{"compound": "La₄PtAg₂In", "space_group": "R-3m", "method": "DFT (r2SCAN)", "energy above the ground-state hull [meV atom⁻¹]": 17, "cohesive energy [eV per atom]": 4.31, "electronic density of states at the Fermi level N(E_F) [per eV per atom]": 0.72, "bare Sommerfeld coefficient [mJ/(mol K²)]": 13.60, "volumetric mass density [g/cc]": 8.16, "spin-orbit-corrected formation energy per atom [eV per atom]": -0.610}
{"compound": "Rb₂GeI₂Cl₂", "space_group": "Cmcm", "method": "a learned potential, harmonic, at constant volume, without any electrons' part, on a structure that the potential relaxed and DFT didn't", "MLIP harmonic C_V(298 K) [J/(mol K)]": 170.8}
{"compound": "HfVGe", "space_group": "P4/nmm", "method": "DFT (r2SCAN)", "energy above the ground-state hull [meV atom⁻¹]": 0.0, "cohesive energy [eV per atom]": 5.67, "electronic density of states at the Fermi level N(E_F) [per eV per atom]": 0.40, "bare Sommerfeld coefficient [mJ/(mol K²)]": 2.85, "volumetric mass density [g/cc]": 10.14, "spin-orbit-corrected formation energy per atom [eV per atom]": -0.696}
{"compound": "Mg₂TeSe", "space_group": "Cm", "method": "r2SCAN+rVV10", "heat capacity C_v at 50 K [J/(mol K)]": 32.8, "heat capacity C_v at 100 K [J/(mol K)]": 60.4, "heat capacity C_v at 200 K [J/(mol K)]": 85.2, "heat capacity C_v at 298 K [J/(mol K)]": 92.8, "heat capacity C_v at 600 K [J/(mol K)]": 98.0, "heat capacity C_v at 1000 K [J/(mol K)]": 99.2}
{"compound": "Ba₂CoAuN", "space_group": "P4/mmm", "system": "+0.5% (001) biaxial strain", "method": "PBEsol+DMFT", "coefficient of the T-linear term in the electronic heat capacity [mJ/(mol K²)]": 30.675}
{"compound": "LaFeSi₃", "space_group": "I4mm", "method": "PBEsol+DMFT", "coefficient of the T-linear term in the electronic heat capacity [mJ/(mol K²)]": 5.915}
{"compound": "Ti₂Co₃CuGa₂", "space_group": "Pn-3m", "system": "double counting: fixed, bands: pbesol, kelvin: 600", "method": "PBEsol+DMFT at 600 K with a fixed double counting", "proportion of states on the magnetic ions at the poorer edge of the DMFT band gap, defined as 0 if the gap is absent or set by a broad band [%]": 0.00, "electronic heat capacity coefficient by DMFT [mJ/(mol K²)]": 32}
{"compound": "V₅Rh₄Ir", "space_group": "P4/mmm", "method": "DFT (r2SCAN)", "energy above the ground-state hull [meV atom⁻¹]": 51, "cohesive energy [eV per atom]": 5.66, "electronic density of states at the Fermi level N(E_F) [per eV per atom]": 0.96, "bare Sommerfeld coefficient [mJ/(mol K²)]": 22.7, "volumetric mass density [g/cc]": 10.55, "spin-orbit-corrected formation energy per atom [eV per atom]": -0.431}
{"compound": "CsTi₂OSe₂", "space_group": "P4/mmm", "method": "DFT (r2SCAN)", "energy above the ground-state hull [meV atom⁻¹]": 0.0, "cohesive energy [eV per atom]": 4.95, "electronic density of states at the Fermi level N(E_F) [per eV per atom]": 0.23, "bare Sommerfeld coefficient [mJ/(mol K²)]": 3.24, "volumetric mass density [g/cc]": 4.96}
{"compound": "Ta4Nb3Mn", "space_group": "P4/mmm", "method": "DFT (r2SCAN)", "energy above the ground-state hull [meV atom⁻¹]": 58, "cohesive energy [eV per atom]": 6.77, "electronic density of states at the Fermi level N(E_F) [per eV per atom]": 1.04, "bare Sommerfeld coefficient [mJ/(mol K²)]": 19.68, "volumetric mass density [g/cc]": 12.88, "spin-orbit-corrected formation energy per atom [eV per atom]": 0.014}
{"compound": "Ca₆Rh₂In", "space_group": "Immm", "method": "DFT (r2SCAN)", "energy above the ground-state hull [meV atom⁻¹]": 9, "cohesive energy [eV per atom]": 3.26, "electronic density of states at the Fermi level N(E_F) [per eV per atom]": 0.30, "bare Sommerfeld coefficient [mJ/(mol K²)]": 6.39, "volumetric mass density [g/cc]": 3.68}
{"compound": "Cr4GeS8", "space_group": "F-43m", "method": "r2SCAN, quasi-harmonic to first order, at constant pressure, with the electrons' part, if any", "constant-pressure heat capacity C_p at 300 K computed with the r2SCAN functional [J/(mol K)]": 287}
{"compound": "Co₄PdCu", "space_group": "P-6", "method": "PBEsol+DMFT", "coefficient of the T-linear term in the electronic heat capacity [mJ/(mol K²)]": 166.14}
{"compound": "HfFe₄Zn₈", "space_group": "I4/mmm", "method": "DFT (r2SCAN)", "energy above the ground-state hull [meV atom⁻¹]": 93, "cohesive energy [eV per atom]": 2.84, "electronic density of states at the Fermi level N(E_F) [per eV per atom]": 0.62, "bare Sommerfeld coefficient [mJ/(mol K²)]": 19.0, "volumetric mass density [g/cc]": 8.44, "spin-orbit-corrected formation energy per atom [eV per atom]": -0.013}
{"compound": "SrLa₄Zn₅", "space_group": "P4/mmm", "method": "DFT (r2SCAN)", "energy above the ground-state hull [meV atom⁻¹]": 16, "cohesive energy [eV per atom]": 2.79, "electronic density of states at the Fermi level N(E_F) [per eV per atom]": 0.78, "bare Sommerfeld coefficient [mJ/(mol K²)]": 18.3, "volumetric mass density [g/cc]": 5.97}
{"compound": "FeGeAl", "space_group": "I4mm", "method": "PBEsol+DMFT", "coefficient of the T-linear term in the electronic heat capacity [mJ/(mol K²)]": 25.851}
{"compound": "CsRb₃Mg₂Pb₂", "space_group": "Pm", "method": "DFT (r2SCAN)", "heat capacity C_v at 50 K [J/(mol K)]": 137.6, "heat capacity C_v at 100 K [J/(mol K)]": 173.6, "heat capacity C_v at 200 K [J/(mol K)]": 191.2, "heat capacity C_v at 298 K [J/(mol K)]": 195.2, "heat capacity C_v at 600 K [J/(mol K)]": 198.4, "heat capacity C_v at 1000 K [J/(mol K)]": 199.2}
{"compound": "NaAg2US4", "space_group": "I-4m2", "method": "DFT (r2SCAN)", "energy above the ground-state hull [meV atom⁻¹]": 26, "cohesive energy [eV per atom]": 4.03, "electronic density of states at the Fermi level N(E_F) [per eV per atom]": 0.08, "bare Sommerfeld coefficient [mJ/(mol K²)]": 1.44, "volumetric mass density [g/cc]": 6.08, "spin-orbit-corrected formation energy per atom [eV per atom]": -1.026}
{"compound": "Pd₂Pt₃In", "space_group": "Fddd", "method": "DFT (r2SCAN)", "energy above the ground-state hull [meV atom⁻¹]": 0.0, "cohesive energy [eV per atom]": 4.95, "electronic density of states at the Fermi level N(E_F) [per eV per atom]": 0.71, "bare Sommerfeld coefficient [mJ/(mol K²)]": 10.02, "volumetric mass density [g/cc]": 16.05, "spin-orbit-corrected formation energy per atom [eV per atom]": -0.329}
{"compound": "Rh₃As₂", "space_group": "P-4m2", "method": "PBEsol+DMFT", "coefficient of the T-linear term in the electronic heat capacity [mJ/(mol K²)]": 6.150}
{"compound": "CuGa", "space_group": "P6/mmm", "method": "DFT (r2SCAN)", "energy above the ground-state hull [meV atom⁻¹]": 25, "cohesive energy [eV per atom]": 3.46, "electronic density of states at the Fermi level N(E_F) [per eV per atom]": 0.31, "bare Sommerfeld coefficient [mJ/(mol K²)]": 1.48, "volumetric mass density [g/cc]": 7.35}
{"compound": "Ba6Sr8Ir", "space_group": "R-3", "method": "DFT (r2SCAN)", "energy above the ground-state hull [meV atom⁻¹]": 13, "cohesive energy [eV per atom]": 2.32, "electronic density of states at the Fermi level N(E_F) [per eV per atom]": 0.99, "bare Sommerfeld coefficient [mJ/(mol K²)]": 35.1, "volumetric mass density [g/cc]": 3.33, "spin-orbit-corrected formation energy per atom [eV per atom]": -0.066}
{"compound": "V2CrNi", "space_group": "P4/mmm", "method": "DFT (r2SCAN)", "energy above the ground-state hull [meV atom⁻¹]": 63, "cohesive energy [eV per atom]": 4.44, "electronic density of states at the Fermi level N(E_F) [per eV per atom]": 0.53, "bare Sommerfeld coefficient [mJ/(mol K²)]": 5.04, "volumetric mass density [g/cc]": 7.08}
{"compound": "amorphous W61Ni39", "method": "DFT (r2SCAN)", "remark": "a learned potential made the glass; some cells are partly ordered", "density of states N(E_F) [per eV per atom]": 0.80, "band-structure Sommerfeld coefficient γ_band [×10⁻⁴ k_B/K per atom]": 2.3}